DFT results

[PET-MAD corrected by r²SCAN, by thermodynamic integration] NbAl₄ (space group P4/nmm, No. 129): melting point = 1793 K, heat of fusion by a potential corrected by DFT = 139.5 kJ/mol, change of volume on melting by a potential corrected by DFT = 9.9 %
[PET-OMat corrected by r²SCAN, by thermodynamic integration] Zr₅NiSb₃ (space group P6₃/mcm, No. 193): melting point = 2041 K, heat of fusion by a potential corrected by DFT = 305.1 kJ/mol, change of volume on melting by a potential corrected by DFT = 9.2 %
[PET-OMat corrected by r²SCAN, by thermodynamic integration] ScMgNiSb₂ (space group R3m, No. 160): melting point = 1215 K, heat of fusion by a potential corrected by DFT = 108.5 kJ/mol, change of volume on melting by a potential corrected by DFT = 3.6 %
[PET-MAD corrected by r²SCAN, by thermodynamic integration] MgCuGe (space group Pnma, No. 62): melting point = 938 K, heat of fusion by a potential corrected by DFT = 45.9 kJ/mol, change of volume on melting by a potential corrected by DFT = 7.2 %